formula	symmetry	functional	volume of the conventional unit cell (hexagonal axes) [Å³]	number of atoms in the cell
rhombohedral CuBr (copper(I) bromide)	R3m	r²SCAN+D4	354.1	18